Simulation summary

We ran HISS on MoHgInF6 (P312) (remark: another spin order may be lower) and found that its magnetic moment is 1.00 μB per formula unit.

We ran DFT-r2SCAN on Ti2WTc (Fm-3m) and found that its total spin moment is 0.00 μB/formula unit.

When TaReIr2 (Pmm2) is calculated with DFT-r2SCAN, the total spin moment per formula unit is 0.00 μB.

We ran DFT-r2SCAN on CsPb (P42/nnm) and found that its total spin moment is 0.00 μB/formula unit.

When Li2Mg5Ni3O10 (C2/m) is calculated with DFT-r2SCAN (remark: the magnetic order is undecided), the magnetic moment per formula unit is 4.0 μB.

When Pt2Cr3O7 (P3) is calculated with DFT-r2SCAN, the net magnetic moment per formula unit is 1.00 μB.

We ran r2SCAN+U on CuFeSc2O6 (P2/m) and found that its magnetic moment is 0.00 μB/formula unit.

When LuCuS2 (P63mc) is calculated with DFT-r2SCAN, the magnetic moment is 0.00 μB/formula unit.

When Heusler Co2TiGa is calculated with r2SCANh (remark: in its own antiferromagnetic order), the net moment is 0.00 μB/formula unit.

When Mn3Al2Bi (P4/nmm) is calculated with DFT-r2SCAN, the net moment per formula unit is 0.00 μB.

We ran DFT-r2SCAN on Cs2TlYbF6 (Fm-3m) and found that its magnetic moment is 1.0 μB per formula unit.

We ran r2SCAN+U+rVV10 on Rb2AgCu2Cl6 (C2/m) and found that its net magnetic moment per formula unit is 0.00 μB.

We ran r2SCANh on stannic selenide (SnSe2) (I-42d) and found that its total magnetic moment is 0.00 μB per formula unit.

When MoMn8Ru3 (P3m1) is calculated with DFT-r2SCAN, the net magnetic moment is 0.00 μB per formula unit.

When NiIr3 (Pm-3m) is calculated with DFT (LDA), the total spin moment is 1.16 μB per formula unit.

We ran DFT-PBEsol on FeCoPtNi (Pmmm) and found that its net moment is 5.55 μB per formula unit.

When Po3Se4 (P2/c) is calculated with r2SCAN+rVV10 (remark: the magnetic order is undecided), the total spin moment is 0.79 μB/formula unit.

When Ni7Al (I4/mmm) is calculated with r2SCAN+rVV10, the net magnetic moment is 3.80 μB per formula unit.

We ran rVV10 on cubanite (CuFe2S3) (Pnma) (remark: in its own antiferromagnetic order) and found that its net moment is 0.00 μB/formula unit.

We ran DFT-PBE on Ca2As (Pnma) and found that its total magnetic moment per formula unit is 0.95 μB.

We ran HSEsol on caesium tetrabromozincate (Cs2ZnBr4) (Pnma) and found that its magnetic moment per formula unit is 0.00 μB.

When Ga3HfSe3S2 (P3m1) is calculated with DFT-r2SCAN, the magnetic moment per formula unit is 0.00 μB.

When tetragonal Ruddlesden–Popper La-4310 is calculated with DFT-PBEsol, the net magnetic moment is 0.30 μB per formula unit.

When ZnRh2SiS6 (I41/amd) is calculated with r2SCAN+rVV10, the total magnetic moment is 0.00 μB/formula unit.

When Na3MoO4 (Pmn21) is calculated with r2SCAN+U (remark: the magnetic order is undecided), the net magnetic moment is 1.00 μB/formula unit.

We ran r2SCAN+U on CaNiScO4 (P212121) (remark: the magnetic order is undecided) and found that its net moment per formula unit is 0.00 μB.

When Rb2TiBr5 (P4/mmm) is calculated with DFT-PBEsol (remark: another spin order may be lower), the net magnetic moment is 1.00 μB per formula unit.

We ran DFT-r2SCAN on LaEu2Rh (Cmcm) and found that its magnetic moment is 0.00 μB/formula unit.

When MnGe2O6 (P42/mnm) is calculated with DFT-r2SCAN, the magnetic moment is 0.00 μB/formula unit.

When SrVO3 (P21/m) is calculated with DFT-r2SCAN, the net magnetic moment is 1.0 μB per formula unit.

When Ca6La6O3(BO3)8 (Cm) is calculated with DFT-r2SCAN, the total magnetic moment per formula unit is 0.00 μB.

When In2WN2 (R-3m) is calculated with DFT-r2SCAN, the magnetic moment is 0.00 μB per formula unit.